Computed values

compound; symmetry; case; theory; remark; result; lab value
glassy Si₀.₉₄B₀.₀₆O₀.₂₅N₁.₁₅; -; -; r2SCAN+rVV10; a learned potential made the glass; "density 2.934 g/cm3; Young modulus 224.000 GPa; average cation coordination 3.984; mean bond length ⟨d⟩ 1.715 angstrom; formation energy per atom -1.323 eV atom⁻¹"; -
amorphous Sn73In27 oxide; -; -; r2SCAN+rVV10; a learned potential made the glass; density 6.75 g/cm3; -
thorium manganese silicide (Th₃MnSi₅); Fdd2; -; r²SCAN; -; "density 7.99 g/cm3; E_hull (compound itself excluded from the hull) 34 meV atom⁻¹; cohesion energy 5.57 eV atom⁻¹; density of states at the Fermi level 0.60 per eV per atom"; -
PdSi9; R-3m; no spin; r²SCAN; -; "density 3.03 g/cm3; cohesion energy 4.67 eV atom⁻¹; density of states at the Fermi level 0.143 per eV per atom"; -
glassy Zn₀.₆₅In₀.₁₄Ge₀.₁₃Si₀.₀₈O₁.₂₈; -; -; r2SCAN+rVV10; a learned potential made the glass; density 5.38 g/cm3; -
calcium platinum phosphide (CaPtP); Pmc2₁; -; r2SCAN+rVV10; -; "density 7.55 g/cm3; E_hull (compound itself excluded from the hull) -95 meV atom⁻¹; cohesion energy 5.23 eV atom⁻¹; density of states at the Fermi level 0.06 per eV per atom"; -
intermetallic Zr₅FeZn₄; P4/mmm; -; r²SCAN; -; density 7.13 g/cm3; -
thallium silver niobium sulfide (Tl₂AgNbS₄); Fddd; -; r2SCAN+rVV10; -; density 5.77 g/cm3; -
yttrium iridium oxide (YIrO₄); P2₁/c; -; r²SCAN; -; "density 7.88 g/cm3; E_hull (compound itself excluded from the hull) 11 meV atom⁻¹; cohesion energy 5.87 eV atom⁻¹"; -
ordered Ba₀.₅Sr₀.₅; Pm-3m; -; r²SCAN; -; "density 3.067 g/cm3; mean nearest-neighbor separation 4.293 angstrom; a-axis lattice constant 4.957 angstrom; average Sr-site bond length (8 nearest neighbors) 4.293 angstrom"; -
bismuth aluminum oxide (Bi₂AlO₅); P1; -; r2SCAN+rVV10; -; "density 8.42 g/cm3; E_hull (compound itself excluded from the hull) 39 meV atom⁻¹; cohesion energy 4.77 eV atom⁻¹"; -
magnesium beryllium selenide (MgBeSe₂); Pmn2₁; -; r2SCAN+rVV10; -; "density 4.19 g/cm3; E_hull (compound itself excluded from the hull) 38 meV atom⁻¹; cohesion energy 3.95 eV atom⁻¹"; -
barium lead strontium oxide (Ba₂PbSrO₄); Cmmm; -; HSE; -; "density 6.806 g/cm3; mean nearest-neighbor separation 2.657 angstrom; a-axis lattice constant 7.606 angstrom; b-axis lattice constant 10.69 angstrom; unit cell dimension c 3.800 angstrom; average distance from Ba to its 6 nearest neighbors 2.684 angstrom"; -
intermetallic Zr₆MnZn₅; P4/mmm; -; r²SCAN; -; "density 6.98 g/cm3; E_hull (compound itself excluded from the hull) 26 meV atom⁻¹; cohesion energy 3.99 eV atom⁻¹; density of states at the Fermi level 0.42 per eV per atom"; -
ordered Zn₀.₅Cd₀.₅S; P-4m2; -; r²SCAN; -; "density 4.500 g/cm3; mean nearest-neighbor separation 2.398 angstrom; average distance from Zn to its 4 nearest neighbors 2.355 angstrom; average distance from Cd to its 4 nearest neighbors 2.528 angstrom"; -
iron cobalt platinum oxide (FeCoPt₂O₆); Cmmm; -; r²SCAN; -; "density 9.318 g/cm3; mean nearest-neighbor separation 1.945 angstrom; a-axis lattice constant 6.883 angstrom; b-axis lattice constant 9.856 angstrom; unit cell dimension c 3.157 angstrom; average distance from Co to its 4 nearest neighbors 1.850 angstrom"; -
strontium iron rhodium arsenide (SrFeRhAs₂); I-4m2; -; r²SCAN; -; density 6.62 g/cm3; -
B5PAsSb3; R3m; -; r²SCAN; -; "density 5.481 g/cm3; mean nearest-neighbor separation 2.113 angstrom; a-axis lattice constant 3.556 angstrom; unit cell dimension c 43.60 angstrom; average B-site bond length (4 nearest neighbors) 2.180 angstrom"; -
ZrWAlC; P-3m1; -; r²SCAN; -; "density 8.625 g/cm3; mean nearest-neighbor separation 2.348 angstrom; a-axis lattice constant 3.175 angstrom; unit cell dimension c 13.86 angstrom; average W-site bond length (3 nearest neighbors) 2.148 angstrom"; -
ScRuMoO6; Pc; -; r²SCAN; -; "density 5.58 g/cm3; E_hull (compound itself excluded from the hull) 59 meV atom⁻¹; cohesion energy 5.94 eV atom⁻¹"; -
SnSiO4; I41/amd; -; r²SCAN; -; "density 5.52 g/cm3; E_hull (compound itself excluded from the hull) 147 meV atom⁻¹; cohesion energy 5.51 eV atom⁻¹"; -
barium cobalt tantalum oxide (Ba₂CoTaO₆); Immm; -; r2SCAN+U; -; "density 7.66 g/cm3; E_form (SOC) -2.826 eV atom⁻¹"; -
glassy (SiO₂)₀.₄₄₃(CaO)₀.₄₂(B₂O₃)₀.₁₃₆; -; -; r2SCAN+rVV10; a learned potential made the glass; "density 2.688 g/cm3; Young modulus 67.720 GPa; average cation coordination 4.684; mean bond length ⟨d⟩ 1.982 angstrom; formation energy per atom -3.056 eV atom⁻¹"; -
cesium zirconium arsenide (Cs₂ZrAs₂); Ibam; -; r2SCAN+rVV10; elastically unstable; density 4.26 g/cm3; -
rock-salt zinc(II) oxide; -; +0.75% biaxial strain in the (110) plane; r²SCAN; -; "density 6.845 g/cm3; mean nearest-neighbor separation 2.140 angstrom; min. O–1NN distance 2.140 angstrom; d_max from O to its first coordination shell 2.155 angstrom; (110) out-of-plane strain -0.664 %"; unstrained ZnO (rock salt, Fm-3m): density = 6.91 g/cm³
intermetallic Ta₃Sn; Pm-3n; -; GGA-PBEsol; -; "density 15.09 g/cm3; mean nearest-neighbor separation 2.708 angstrom; a-axis lattice constant 5.261 angstrom; average Ta-site bond length (14 nearest neighbors) 3.057 angstrom"; a = 5.278 Å (beta-W type, polycrystal, X-ray diffraction)
amorphous Si64Na27P9 oxide; -; -; r2SCAN+rVV10; a learned potential made the glass; "density 2.337 g/cm3; Young modulus 51.549 GPa; average cation coordination 4.289; mean bond length ⟨d⟩ 1.868 angstrom; formation energy per atom -2.790 eV atom⁻¹"; -
ZnAlGeN₃; P2₁; -; r²SCAN; -; "density 5.18 g/cm3; E_hull (compound itself excluded from the hull) 5 meV atom⁻¹; cohesion energy 4.65 eV atom⁻¹"; -
intermetallic SrCu₁₁; I4₁/amd; -; r²SCAN; -; "density 7.97 g/cm3; E_hull (compound itself excluded from the hull) 22 meV atom⁻¹; cohesion energy 3.73 eV atom⁻¹; density of states at the Fermi level 0.31 per eV per atom"; -
Li3V4O12; P1; -; r²SCAN; -; "density 3.58 g/cm3; E_hull (compound itself excluded from the hull) 104 meV atom⁻¹; cohesion energy 5.38 eV atom⁻¹"; -
K3BaNb4O12; Im-3m; -; r²SCAN; -; "density 5.21 g/cm3; E_hull (compound itself excluded from the hull) 0 meV atom⁻¹; cohesion energy 6.10 eV atom⁻¹; density of states at the Fermi level 0.15 per eV per atom"; -
Zn₂HfGeO₆; P2₁/c; -; r²SCAN; -; "density 6.30 g/cm3; E_hull (compound itself excluded from the hull) 55 meV atom⁻¹; cohesion energy 5.34 eV atom⁻¹"; -